Calculated properties

P4/nmm SnO(001) on R-3m La2GeI2(0001) by r2SCAN+rVV10 => separation work 0.21 J/m2, shortest film–substrate distance 4.05 Å, interfacial dipole -0.30 eV
Sc₂Te₃(001) (Fddd) on a K₂Te(110) (Fm3̄m) substrate by r2SCAN+rVV10 => separation work 0.56 J/m2, shortest film–substrate distance 2.83 Å, interfacial dipole 1.05 eV
I4/mcm TlInSe2(100) on R-3m KLaTe2(0001) by r2SCAN+rVV10 => separation work 0.218 J/m2, shortest film–substrate distance 3.27 Å, interfacial dipole 1.70 eV
Pt(100) (Fm3̄m) on a MnSb(101̄0) (P6₃/mmc) substrate by r2SCAN+rVV10 => separation work 3.20 J/m2, shortest film–substrate distance 2.54 Å, contact potential difference (CPD) 1.15 eV
LaOF(001) (P4/nmm) on an AlSb(100) (F4̄3m) substrate by r2SCAN+rVV10 => separation work 0.989 J/m2, shortest film–substrate distance 1.78 Å, interfacial dipole -1.72 eV
Cmcm TiSi2(010) on P4/mmm NbIr(110) by r2SCAN+rVV10 => separation work 4.73 J/m2, shortest film–substrate distance 2.35 Å, contact potential difference (CPD) -0.38 eV
W(110) on SrHfO3(001) (orthorhombic perovskite structure) by r2SCAN+rVV10 (remark: this method failed a lab check: a work of adhesion's change between two substrates) => ideal work of separation (W_sep) 1.90 J/m2, W_adh (upper limit 2 × metal surface energy) 1.90 J/m2, Young contact angle θ_Y 121 degrees